compound; space group; case; theory; result
NbIr2Al; Fm-3m; -; MS1; "electronic DOS in a window of about ±0.2 eV centered on the Fermi energy 1.333 states/eV per atom; average vF 2.427 10⁵ m/s"
ordered Ta0.125Nb0.875; P4/mmm; -; PBEsol; electronic DOS in a window of about ±0.2 eV centered on the Fermi energy 1.498 states/eV per atom
LiRuP2O6; R3; -; PBEsol; "electronic DOS in a window of about ±0.2 eV centered on the Fermi energy 0.550 states/eV per atom; spin polarization near the Fermi level -99.52 %; c11 35.53 GPa; c12 7.70 GPa; c13 0.10 GPa; c33 0.60 GPa"
PdAu2Sn2Sb2; C2/m; (110) slab, 11.9 Å thick layer; PBEsol; electronic DOS in a window of about ±0.2 eV centered on the Fermi energy 0.384 states/eV per atom
Ba2CaRuSe6; I4/m; -; LDA; "electronic DOS in a window of about ±0.2 eV centered on the Fermi energy 0.774 states/eV per atom; spin polarization near the Fermi level -10.81 %; max. atomic spin moment ms 0.180 μB"
Hf2Ge; I4/mcm; -3% biaxial strain parallel to (001); r2SCAN; "electronic DOS in a window of about ±0.2 eV centered on the Fermi energy 0.431 states/eV per atom; total energy per atom referenced to zero strain 35.59 meV/atom; half-trace of the in-plane stress tensor (compression negative) -9.921 GPa"
Y2Os2CGe2; C2/m; -; BEEF-vdW; electronic DOS in a window of about ±0.2 eV centered on the Fermi energy 0.398 states/eV per atom
SrNi2Cu3; P6/mmm; on the lattice of SrNi2Zn3; WC; "electronic DOS in a window of about ±0.2 eV centered on the Fermi energy 0.682 states/eV per atom; max. atomic spin moment ms 0.000 μB"
Co4CuSe8; F-43m; (001) surface, 4.9 Å film; PBEsol; electronic DOS in a window of about ±0.2 eV centered on the Fermi energy 0.809 states/eV per atom
PbGe5Si2; Pmm2; -; LDA; electronic DOS in a window of about ±0.2 eV centered on the Fermi energy 0.042 states/eV per atom
ordered Ba0.5Sr1.5Zn; P4mm; -; r2SCAN; electronic DOS in a window of about ±0.2 eV centered on the Fermi energy 0.826 states/eV per atom
MgPt2Ga; P4/mmm; -; HSE06; "electronic DOS in a window of about ±0.2 eV centered on the Fermi energy 0.205 states/eV per atom; Hill shear modulus 74.85 GPa; VRH Young's modulus 195.7 GPa; c11 248.6 GPa; c12 139.1 GPa; c13 126.5 GPa"